We ran DFT (r2SCAN) on La2NiGe in P21/m and found that its imaginary part of the dielectric constant due to interband transitions at 0.5 eV is 54, its imaginary part of the dielectric constant due to interband transitions at 0.75 eV is 33, its imaginary part of the dielectric constant due to interband transitions at 1 eV is 28, its imaginary part of the dielectric constant due to interband transitions at 1.25 eV is 23, its imaginary part of the dielectric constant due to interband transitions at 1.5 eV is 21 and its imaginary part of the dielectric constant due to interband transitions at 2 eV is 16. We ran DFT (r2SCAN) on Ti3Pd4P4 in Pm, no. 6 and found that its imaginary part of the dielectric constant due to interband transitions at 3 eV is 15 and its imaginary part of the dielectric constant due to interband transitions at 5 eV is 6.9.